formula; symmetry; theory; electron density-of-states effective mass [m_e]; electron effective density of states (Nc) at 300 K [cm^-3]; energy offset of the second conduction band from the first [eV]; mh [m_e]; hole density-of-states effective mass [m_e]; effective density of states at the valence band edge at 300 K [cm^-3]
Tl2ScInO6; R3; r2SCAN; 0.26; 3.4e+18; 2.52; 3.4; 11; 9e+20
Na2In2Te3S; #5; r²SCAN+rVV10; 0.24; 3e+18; 0.92; 0.74; 0.91; 2.2e+19